Calculated properties

## Ca2Sn2S5 (Cmc21)
r2SCAN+rVV10 results
unit cell volume: 905.0 Å³
number of atoms in the cell: 36
volume per atom: 25.14 Å³

## Ti3Ta2C4 (C2/m)
r2SCAN meta-GGA results
cell volume V (18 atoms): 208.1 Å³

## Au2PbBi intermetallic (Amm2)
r2SCAN meta-GGA results
volume of the conventional unit cell: 194.5 Å³
number of atoms in the cell: 8

## LaMgPb intermetallic (I4/mmm)
r2SCAN meta-GGA results
volume of the unit cell: 358.8 Å³
number of atoms in the cell: 12
volume per atom: 29.90 Å³